First-principles data

DyPtSn in P$\bar{6}$2m
functional: DFT-r2SCAN
Dy 5d PDOS per atom integrated over occupied states: 2.1
centre of gravity of the occupied Dy 5d states with respect to the Fermi energy: -2.92 eV
Pt 5d PDOS per atom integrated over occupied states: 9.0
centre of gravity of the occupied Pt 5d states with respect to the Fermi energy: -3.79 eV
Sn 5s PDOS per atom integrated over occupied states: 1.3
centre of gravity of the occupied Sn 5s states with respect to the Fermi energy: -8.11 eV

CdSnSbAs in R3m
functional: r2SCAN+rVV10
Cd 4d PDOS per atom integrated over occupied states: 10
centre of gravity of the occupied Cd 4d states with respect to the Fermi energy: -8.73 eV
Sn 5s PDOS per atom integrated over occupied states: 1.4
centre of gravity of the occupied Sn 5s states with respect to the Fermi energy: -8.18 eV
Sn 5p PDOS per atom integrated over occupied states: 2.4
Sb 5s PDOS per atom integrated over occupied states: 1.7

C$_{10}$H$_8$Ag$_3$ClN$_2$O$_4$S$_2$ in C2/c
functional: r2SCAN+rVV10
N 2p PDOS per atom integrated over occupied states: 3.4
VBM-referenced center of mass of the occupied N 2p partial DOS: -5.15 eV
H 1s PDOS per atom integrated over occupied states: 0.6
VBM-referenced center of mass of the occupied H 1s partial DOS: -6.68 eV
S 3p PDOS per atom integrated over occupied states: 4.4
VBM-referenced center of mass of the occupied S 3p partial DOS: -3.66 eV

KNaHgSe$_2$ in P2/c
functional: r2SCAN+rVV10
K 3p PDOS per atom integrated over occupied states: 6.0
VBM-referenced center of mass of the occupied K 3p partial DOS: -13.24 eV
Hg 5d PDOS per atom integrated over occupied states: 9.9
VBM-referenced center of mass of the occupied Hg 5d partial DOS: -6.75 eV
Se 4p PDOS per atom integrated over occupied states: 5.1
VBM-referenced center of mass of the occupied Se 4p partial DOS: -1.18 eV

KHg$_2$AuBr$_8$ in P$\bar{1}$
functional: r2SCAN+rVV10
K 3p PDOS per atom integrated over occupied states: 6.0
VBM-referenced center of mass of the occupied K 3p partial DOS: -12.15 eV
Hg 5d PDOS per atom integrated over occupied states: 9.9
VBM-referenced center of mass of the occupied Hg 5d partial DOS: -5.84 eV
Au 5d PDOS per atom integrated over occupied states: 9.2
VBM-referenced center of mass of the occupied Au 5d partial DOS: -3.75 eV

Y3Pd2Al7 in R-3m
functional: DFT-r2SCAN
Y 4d PDOS per atom integrated over occupied states: 2.1
centre of gravity of the occupied Y 4d states with respect to the Fermi energy: -1.90 eV
Pd 4d PDOS per atom integrated over occupied states: 9.3
centre of gravity of the occupied Pd 4d states with respect to the Fermi energy: -3.73 eV
Al 3p PDOS per atom integrated over occupied states: 2.3
centre of gravity of the occupied Al 3p states with respect to the Fermi energy: -3.13 eV

CdC$_4$O$_4$·2H$_2$O in P2$_1$/c
functional: r2SCAN+rVV10
Cd 4d PDOS per atom integrated over occupied states: 10
VBM-referenced center of mass of the occupied Cd 4d partial DOS: -7.26 eV
H 1s PDOS per atom integrated over occupied states: 0.4
VBM-referenced center of mass of the occupied H 1s partial DOS: -8.39 eV
C 2p PDOS per atom integrated over occupied states: 2.2
VBM-referenced center of mass of the occupied C 2p partial DOS: -6.11 eV

Zr2InS in R3m
functional: DFT-r2SCAN
S 3p PDOS per atom integrated over occupied states: 4.3
centre of gravity of the occupied S 3p states with respect to the Fermi energy: -6.39 eV

tetragonal yttrium pyrogermanate
functional: DFT-r2SCAN
Y 4d PDOS per atom integrated over occupied states: 1.1
VBM-referenced center of mass of the occupied Y 4d partial DOS: -2.27 eV
Ge 4s PDOS per atom integrated over occupied states: 0.5
VBM-referenced center of mass of the occupied Ge 4s partial DOS: -6.52 eV
Ge 4p PDOS per atom integrated over occupied states: 1.0
VBM-referenced center of mass of the occupied Ge 4p partial DOS: -3.46 eV

La$_4$Co$_2$Cd$_3$ in P2/m
functional: DFT-r2SCAN
La 5d PDOS per atom integrated over occupied states: 2.6
centre of gravity of the occupied La 5d states with respect to the Fermi energy: -1.65 eV
La 4f PDOS per atom integrated over occupied states: 0.2
centre of gravity of the occupied La 4f states with respect to the Fermi energy: -1.14 eV
Co 3d PDOS per atom integrated over occupied states: 7.8
centre of gravity of the occupied Co 3d states with respect to the Fermi energy: -1.89 eV

Ca$_8$SnBi$_5$ in I$\bar{4}$
functional: r2SCAN+rVV10
Sn 5s PDOS per atom integrated over occupied states: 1.8
centre of gravity of the occupied Sn 5s states with respect to the Fermi energy: -6.93 eV
Sn 5p PDOS per atom integrated over occupied states: 3.6
centre of gravity of the occupied Sn 5p states with respect to the Fermi energy: -1.39 eV
Bi 6s PDOS per atom integrated over occupied states: 1.8
centre of gravity of the occupied Bi 6s states with respect to the Fermi energy: -10.13 eV

Li$_6$VAt$_8$ in Fm$\bar{3}$m
functional: r2SCAN+rVV10
V 3d PDOS per atom integrated over occupied states: 3.8
VBM-referenced center of mass of the occupied V 3d partial DOS: -0.51 eV
At 6p PDOS per atom integrated over occupied states: 5.6
VBM-referenced center of mass of the occupied At 6p partial DOS: -2.33 eV

Mg$_5$In$_6$Sn in Immm
functional: DFT-r2SCAN
Sn 5p PDOS per atom integrated over occupied states: 2.7
centre of gravity of the occupied Sn 5p states with respect to the Fermi energy: -3.34 eV

Sc$_2$Mg$_2$Hf$_3$ in Cmmm
functional: DFT-r2SCAN
Sc 3d PDOS per atom integrated over occupied states: 1.9
centre of gravity of the occupied Sc 3d states with respect to the Fermi energy: -1.04 eV
Hf 5d PDOS per atom integrated over occupied states: 3.1
centre of gravity of the occupied Hf 5d states with respect to the Fermi energy: -1.49 eV

MgNi$_3$As$_2$ in C2/m
functional: DFT-r2SCAN
Ni 3d PDOS per atom integrated over occupied states: 8.9
centre of gravity of the occupied Ni 3d states with respect to the Fermi energy: -2.18 eV
As 4s PDOS per atom integrated over occupied states: 1.7
centre of gravity of the occupied As 4s states with respect to the Fermi energy: -12.36 eV
As 4p PDOS per atom integrated over occupied states: 4.1
centre of gravity of the occupied As 4p states with respect to the Fermi energy: -4.80 eV

Fe$_9$(PO$_4$)$_8$ in P$\bar{1}$
functional: r2SCAN+U
Fe 3d PDOS per atom integrated over occupied states: 5.8
VBM-referenced center of mass of the occupied Fe 3d partial DOS: -5.96 eV
P 3p PDOS per atom integrated over occupied states: 1.0
VBM-referenced center of mass of the occupied P 3p partial DOS: -6.64 eV
O 2p PDOS per atom integrated over occupied states: 5.1
VBM-referenced center of mass of the occupied O 2p partial DOS: -4.50 eV

MnAu3Zn in P21/m
functional: DFT-r2SCAN
Mn 3d PDOS per atom integrated over occupied states: 5.5
centre of gravity of the occupied Mn 3d states with respect to the Fermi energy: -3.48 eV
Au 5d PDOS per atom integrated over occupied states: 9.7
centre of gravity of the occupied Au 5d states with respect to the Fermi energy: -4.91 eV
Zn 3d PDOS per atom integrated over occupied states: 10
centre of gravity of the occupied Zn 3d states with respect to the Fermi energy: -7.71 eV

Sr$_5$Ni$_4$Zn in C2/m
functional: DFT-r2SCAN
Ni 3d PDOS per atom integrated over occupied states: 9.1
centre of gravity of the occupied Ni 3d states with respect to the Fermi energy: -1.52 eV
Zn 3d PDOS per atom integrated over occupied states: 10
centre of gravity of the occupied Zn 3d states with respect to the Fermi energy: -7.28 eV

Ag$_2$ZnSnS$_4$ (silver zinc tin sulfide) in I$\bar{4}$2m
functional: DFT-r2SCAN
Ag 4d PDOS per atom integrated over occupied states: 9.8
VBM-referenced center of mass of the occupied Ag 4d partial DOS: -3.12 eV
Zn 3d PDOS per atom integrated over occupied states: 10
VBM-referenced center of mass of the occupied Zn 3d partial DOS: -6.80 eV
Sn 5s PDOS per atom integrated over occupied states: 1.2
VBM-referenced center of mass of the occupied Sn 5s partial DOS: -8.94 eV

Li$_2$TlGaO$_4$ in I$\bar{4}$2m
functional: DFT-r2SCAN
Ga 4p PDOS per atom integrated over occupied states: 0.8
VBM-referenced center of mass of the occupied Ga 4p partial DOS: -2.70 eV
O 2p PDOS per atom integrated over occupied states: 5.0
VBM-referenced center of mass of the occupied O 2p partial DOS: -1.56 eV

Hf$_6$InSn in P4/mmm
functional: DFT-r2SCAN
Sn 5s PDOS per atom integrated over occupied states: 1.2
centre of gravity of the occupied Sn 5s states with respect to the Fermi energy: -8.54 eV
Sn 5p PDOS per atom integrated over occupied states: 3.0
centre of gravity of the occupied Sn 5p states with respect to the Fermi energy: -3.41 eV

NbVMo$_6$ in Amm2
functional: DFT-r2SCAN
Nb 4d PDOS per atom integrated over occupied states: 4.2
centre of gravity of the occupied Nb 4d states with respect to the Fermi energy: -2.56 eV
V 3d PDOS per atom integrated over occupied states: 3.8
centre of gravity of the occupied V 3d states with respect to the Fermi energy: -1.79 eV
Mo 4d PDOS per atom integrated over occupied states: 5.2
centre of gravity of the occupied Mo 4d states with respect to the Fermi energy: -2.62 eV

Fe3Pd12Ag in P4/mmm
functional: DFT-r2SCAN
Fe 3d PDOS per atom integrated over occupied states: 6.3
centre of gravity of the occupied Fe 3d states with respect to the Fermi energy: -4.06 eV
Pd 4d PDOS per atom integrated over occupied states: 9.3
centre of gravity of the occupied Pd 4d states with respect to the Fermi energy: -2.81 eV
Ag 4d PDOS per atom integrated over occupied states: 9.8
centre of gravity of the occupied Ag 4d states with respect to the Fermi energy: -4.34 eV

Tb$_6$Br$_7$ in C2/m
functional: r2SCAN+rVV10
Tb 5d PDOS per atom integrated over occupied states: 2.0
centre of gravity of the occupied Tb 5d states with respect to the Fermi energy: -2.17 eV
Br 4p PDOS per atom integrated over occupied states: 5.3
centre of gravity of the occupied Br 4p states with respect to the Fermi energy: -5.13 eV